Calculated properties

Crystal & Space group & Functional & Result \\
\hline
cubic Laves phase ZrMn$_2$ & - & DFT (PBE) & net magnetic moment 1.52 μB/formula unit \\
K2NaGaAs2 & Ibam & DFT (r2SCAN) & total magnetic moment 0.00 μB/formula unit \\
Te$_8$S & C2 & r2SCAN+rVV10 & net moment 0.00 μB/formula unit \\
K$_3$TaNb$_2$(BO$_3$)$_6$ & P$\bar{1}$ & DFT (r2SCAN) & net moment 0.00 μB per formula unit \\